DFT results

Calculations on tetragonal Ni12CrGe3 in P4/mmm with r2SCAN yield a mean Bader charge (Cr) of 0.87 e, a mean Bader charge (Ni) of -0.12 e and a mean Bader charge (Ge) of 0.21 e.
With AM05, we obtain for tetragonal Zn3La2Mg in P4/mmm (remark: doubtful: it includes the strain energy of another functional's geometry) a formation energy of -0.18 eV per atom.
Calculations on tetragonal AuAg2 in I4/mmm (lattice fixed to that of Pd2Au) with PBEsol yield a calculated band gap of 0.00 eV.
Calculations on triclinic Li7CmO6 in P1 with r2SCAN yield an energy above hull of 51 meV/atom, a cohesive energy of 4.38 eV/atom, a density of 4.62 g/cm³, a net moment of 5 μB per formula unit and a formation energy with spin-orbit coupling of -2.131 eV/atom.
Calculations on hexagonal scandium fluoride in P63/mmc (lattice fixed to that of YF3) with HSE06+BSE yield a binding energy of the lowest direct exciton of 1.373 eV, an energy of the lowest bright exciton of 5.171 eV and a refractive index at 589 nm with excitons of 1.884. Measurements on unstrained ScF3 (Pm-3m) find a refractive index of 1.401 (at 589 nm, only one index listed).
With r2SCAN, we obtain for triclinic Al24Pd9La4 in P-1 a mean Bader charge (La) of 1.25 e.
Calculations on hexagonal SnZr3 in P63/mmc with optB88-vdW yield a density of states within about 0.4 eV of the Fermi level of 0.998 states/eV per atom.
Calculations on tetragonal Cu2Ti in I4/mmm with r2SCAN yield an interband ε2 (3 eV) of 13 and an interband ε2 (5 eV) of 11.
Calculations on monoclinic C14H14Zr in Cc with r2SCAN+rVV10 yield an electron effective mass of 2.80 electron masses.
With r2SCAN+rVV10 with HSE06 band edges, we obtain for a substitutional Se impurity at the As site in orthorhombic Sr3As4 in Fdd2 (Wyckoff position 16b at (0.09, 0.33, 0.48), most favourable chemical potential limit for the defect) a formation energy with Fermi level at valence band top (charge +1) of 0.59 eV and a formation energy with Fermi level at valence band top (charge -1) of 1.72 eV.
Calculations on orthorhombic AgLaCaTeSe2 in Cmcm with r2SCAN+rVV10 shifted to the HSE06 gap yield a calculated onset above band gap of 0.65 eV, an onset of direct absorption at 10 per μm of 3.00 eV, a direct absorption at 589 nm of 0.45 per μm and an efficiency of an ideal solar cell 0.5 μm thick by direct absorption of 12.5 %.
With WC, we obtain for hcp Fe in P63/mmc a density of states within about 0.2 eV of the Fermi level of 1.181 states/eV per atom and a mean Fermi velocity of 3.678 10⁵ m/s.
Calculations on monoclinic IrNb2Si2 in C2/m with r2SCAN yield an interband ε2 (0.5 eV) of 53, an interband ε2 (0.75 eV) of 45, an interband ε2 (1 eV) of 37, an interband ε2 (1.25 eV) of 34, an interband ε2 (1.5 eV) of 26 and an interband ε2 (2 eV) of 26.
Calculations on ZrTi3Mo2Fe12 in P-62m with r2SCAN yield a bulk modulus of 155 GPa.
Calculations on rhombohedral CuPt2Ir in R-3m with r2SCAN yield a volume of 14.2 Å³ per atom.
With CHGNet 0.3.0 (machine-learned potential), we obtain for Zn2Cd4SeTe5 in P3m1 (+3% biaxial strain in the (0001) plane) a lowest optical phonon at the zone centre (negative if imaginary) of 10.50 cm⁻¹.